First-principles data

We ran r2SCAN+rVV10 with HSE06 band edges on a film of MgAl₂O₄(100) on GaP(100), lattice match 2 and found that its valence offset (film less substrate) is -3.97 eV and its conduction offset (film less substrate) is 1.08 eV.

When CuNiVO4 [P-1] is calculated with r2SCAN+U, the density is 3.99 g/cm³ and the energy above competing phases is 42 meV/atom.

We ran r2SCAN meta-GGA on Cs4MgZn5Te8 [I222] and found that its volume is 35.8 Å³/atom.

When holes in the valence band of RuPS [P2₁/c] is calculated with HSE06 with spin–orbit coupling, the highest power factor over relaxation time (300 K) is 15 ×10¹⁰ W/(m K² s), the highest power factor over relaxation time (600 K) is 40 ×10¹⁰ W/(m K² s) and the highest power factor over relaxation time (900 K) is 62 ×10¹⁰ W/(m K² s).

We ran r2SCAN with spin–orbit coupling on electrons in Sr2HfS4 [Pbam] and found that its Seebeck coefficient at 300 K (doping 1e+18 per cm³) is -492 μV/K, its Seebeck coefficient at 300 K (doping 1e+19 per cm³) is -297 μV/K, its Seebeck coefficient at 300 K (doping 1e+20 per cm³) is -131 μV/K and its Seebeck coefficient at 300 K (doping 1e+21 per cm³) is -46 μV/K.

We ran r2SCAN meta-GGA on Mn₂WTi₃ [P4/mmm] and found that its interband ε2 (0.5 eV) is 115, its interband ε2 (0.75 eV) is 55, its interband ε2 (1 eV) is 32, its interband ε2 (1.25 eV) is 30, its interband ε2 (1.5 eV) is 27 and its interband ε2 (2 eV) is 17.

We ran r2SCAN shifted to the HSE06 gap on YMg2Ti3S8 [R-3m] and found that its onset of direct absorption at 10 per μm is 1.90 eV, its direct absorption at 589 nm is 43 per μm and its efficiency of an ideal solar cell 0.5 μm thick by direct absorption is 20.9 %.

When electrons as charge carriers in Ga₂Ru [Fddd] is calculated with r2SCAN with spin–orbit coupling (remark: The undoped crystal's own electrons and holes change the coefficient by 10 μV/K or more up to 10¹⁸ per cm³ at 300 K, up to 10²⁰ at 600 K and up to 10²⁰ at 900 K, and the second set's often at heavier doping and lower temperature too. Those values, of which some even have their sign reversed, hang on the gap, and on giving electrons and holes the same relaxation time. HSE06 gives these bands a gap of 0.59 eV), the highest power factor over relaxation time (300 K) is 17 ×10¹⁰ W/(m K² s), the highest power factor over relaxation time (600 K) is 52 ×10¹⁰ W/(m K² s) and the highest power factor over relaxation time (900 K) is 86 ×10¹⁰ W/(m K² s).

We ran LDA (VWN) on MgSi₂ [R3̄m] (in the unit cell of MgGe₂) and found that its density of states within about 0.2 eV of the Fermi level is 0.294 states/eV per atom and its mean Fermi velocity is 7.332 10⁵ m/s.

When ZnMg₇ [P6̄m2] (-1% strain applied along the [11̄00] axis) is calculated with rVV10, the calculated band gap is 0.00 eV.

When CoMgSc₂ [P4/mmm] is calculated with r2SCAN meta-GGA, the elastic constant (C11) is 145 GPa, the elastic constant (C12) is 20.6 GPa, the elastic constant (C13) is 43.7 GPa, the elastic constant (C33) is 86.2 GPa, the elastic constant (C44) is 59.0 GPa and the elastic constant (C66) is 30.1 GPa.

When Na₆Si₃OS₈ [P2₁/c] is calculated with DFT (PBE), the calculated least direct gap is 3.42 eV.

When Ru₂Sm₂O₇ pyrochlore is calculated with r2SCAN meta-GGA, the bulk over shear modulus is 2.27, the longitudinal sound speed is 6.60 km/s, the transverse sound speed is 3.48 km/s, the mean sound speed is 3.89 km/s, the Debye temperature is 501 K and the minimum lattice thermal conductivity is 1.4 W/(m K).

We ran r2SCAN meta-GGA on gadolinium-155 Mössbauer spectra of FeGdNaH₆ [F4̄3m] and found that its isomer shift against a source in SmPd3 (Gd) is 0.48 mm/s and its quadrupole coupling (Gd) is 0.00 mm/s.

We ran HSE06 hybrid DFT on Ni₂Pt₂Fe [C2/m] and found that its volume is 13.4 Å³/atom.

We ran r2SCAN meta-GGA on Ga₂Fe₇La₃ [R3̄m] and found that its shear modulus is 39.1 GPa, its Young's modulus is 101 GPa, its Poisson ratio is 0.30, its density is 7.50 g/cm³, its hydrostatic bulk modulus is 82.8 GPa and its universal anisotropy index is 0.55.